First-principles data

beryllium aluminum titanium oxide BeAl2TiO6 (space group Pnma, #62) by r2SCAN+U, harmonic → lowest optical phonon frequency at Γ from r2SCAN+U (negative if imaginary) 168 cm^-1, highest Γ-point phonon frequency without LO-TO splitting (r2SCAN+U) 908 cm^-1, lowest phonon frequency at cell-doubling wave vectors (r2SCAN+U, negative if imaginary) 96 cm^-1, r2SCAN+U most negative phonon frequency (0 if no imaginary modes) 0 cm^-1, highest phonon frequency ω_max calculated with r²SCAN+U 1008 cm^-1, average vibrational frequency from r2SCAN with a Hubbard U correction 498 cm^-1